Simulation summary

## Bi₆GeTe₁₀ (space group R3̄m), valence-band holes
r²SCAN + SOC results
remark: The undoped crystal's own electrons and holes change the coefficient by 10 μV/K or more up to 10¹⁹ per cm³ at 300 K, up to 10²⁰ at 600 K and up to 10²⁰ at 900 K, and the second set's often at heavier doping and lower temperature too. Those values, of which some even have their sign reversed, hang on the gap, and on giving electrons and holes the same relaxation time. r2SCAN usually makes a gap too narrow. HSE06 gives these bands a gap of 0.02 eV
Seebeck coefficient α for a doping density of 1e+18/cm³ at 600 K: 9 uV/K
Seebeck coefficient α for a doping density of 1e+19/cm³ at 600 K: 65 uV/K
Seebeck coefficient α for a doping density of 1e+20/cm³ at 600 K: 167 uV/K